Calculated properties

Formula; Symmetry; Functional; Result
AlB₂P₂As; P3m1; DFT-PBEsol; conventional cell volume (6 atoms) 86.99 Å³
PtGaAl; R-3m; PET-OMat-S (machine-learned potential); "conventional cell volume (hexagonal axes, 18 atoms) 319.7 Å³; volume per atom 17.76 Å³"
Au₂O₃; Fdd2; DFT (r2SCAN); cell volume (40 atoms) 531.2 Å³
CoPt₂Ni; P2/m; hybrid DFT (HSE06); "volume of the conventional unit cell 54.86 Å³; number of atoms in the cell 4; volume per atom 13.72 Å³"
BaMn₂Sn₂; I4/mmm; DFT (r2SCAN); volume of the unit cell (Z = 2) 265.8 Å³
Zr₂Rh₂SbAs; P-4m2; PET-MAD-S 1.6 (machine-learned potential); "unit-cell volume 119.0 Å³; number of formula units Z 1"
Zn₂HgSe₃; P1; DFT-PBEsol; "volume of the unit cell 261.8 Å³; number of formula units Z 2; volume per atom 21.81 Å³"
P₄Te₃; R-3m; PBE+D3(BJ); "unit-cell volume (hexagonal axes) 449.2 Å³; number of formula units Z 3"
TeS₂; P4₁2₁2; hybrid DFT (HSE06); "unit cell volume 332.5 Å³; number of atoms in the cell 12"
LiPt₂; Fm-3m; DFT (r2SCAN); "volume of the conventional unit cell (12 atoms) 173.0 Å³; volume per atom 14.42 Å³"
MgTiZnGa; Pmmm; vdW-DF-cx; "cell volume (4 atoms) 63.98 Å³; volume per atom 15.99 Å³"
SrCaIr₄Ge₄; Cmmm; PET-OMat-S (machine-learned potential); cell volume (20 atoms) 377.7 Å³